Computed values

r²SCAN+rVV10 gives AuBrF6 in P2_1, monoclinic a vibrational entropy at 50 K of 40.0 J/(mol K), a vibrational entropy at 100 K of 90.4 J/(mol K), a vibrational entropy at 200 K of 173.6 J/(mol K), a vibrational entropy at 298 K of 236.0 J/(mol K), a vibrational entropy at 600 K of 361.6 J/(mol K) and a vibrational entropy at 1000 K of 460.0 J/(mol K).